Formula, Space group, Functional, Unit cell volume [Å³], Number of atoms in the cell, Volume per atom [Å³]
Mo1 P4 Ta1 W2, P6̄m2, r²SCAN+SOC, 118.0, 8, 14.75